Computed values

[r2SCAN meta-GGA] HfTiFe3P2 (R3m, No. 160): unit cell volume (hexagonal axes) = 263.8 Å³, number of atoms in the cell = 21
[r2SCAN meta-GGA] CsBaP (F-43m, No. 216): unit cell volume = 502.7 Å³, number of atoms in the cell = 12
[r2SCAN meta-GGA] Zr2NiP (P21/m, No. 11): unit cell volume = 133.6 Å³, number of formula units Z = 2, volume per atom = 16.70 Å³
[PET-MAD-S 1.6 (machine-learned potential)] CaScSe2 (R-3m, No. 166): unit cell volume (hexagonal axes) = 274.5 Å³, number of atoms in the cell = 12
[rVV10] ZrTe2 (R-3m, No. 166): unit cell volume (hexagonal axes, Z = 3) = 291.5 Å³
[r²SCAN+rVV10] Tl2S (P63/mmc, No. 194): unit cell volume = 182.8 Å³, number of formula units Z = 2, volume per atom = 30.46 Å³
[r2SCAN meta-GGA] CaNb2CN2 (P63/mmc, No. 194): unit cell volume = 145.0 Å³, number of atoms in the cell = 12, volume per atom = 12.08 Å³
[DFT (PBEsol)] HfSiO4 (F-43m, No. 216): unit cell volume = 554.7 Å³, number of atoms in the cell = 24